DFT results

crystal, space group, system, method, "300 K electron mobility averaged over x, y and z [cm2/V·s]", average electron mobility μ_e parallel to the strain plane at 300 K [cm2/V·s], "300 K electron mobility, perpendicular to the plane of strain [cm2/V·s]", "hole mobility at 300 K averaged over x, y and z [cm2/V·s]", "μ_p (∥ strained plane, avg., 300 K) [cm2/V·s]", hole mobility μ_⊥ at 300 K (perpendicular to the strain plane) [cm2/V·s]
AlIn₂N₃, "P3̄m1, trigonal", -2.4% (0001) biaxial strain, PBEsol on HSE06 bands+SOC, 1398, 1322, 1550, 34.32, 42.52, 17.93
Al₂GaN₄Sc, "Pmm2, orthorhombic", -, PBEsol on HSE06 bands+SOC, 382.3, 385.6, 375.8, 29.87, 39.12, 11.38